Simulation summary

Calculations on CoAuNi intermetallic (No. 107) with PBEsol yield an elastic constant C12 of 127.2 GPa, an elastic constant C13 of 169.9 GPa, an elastic constant C33 of 231.3 GPa, an elastic constant C44 of 100.0 GPa, a largest spin moment on one atom of 1.795 μB and a Poisson's ratio (Hill average) of 0.335.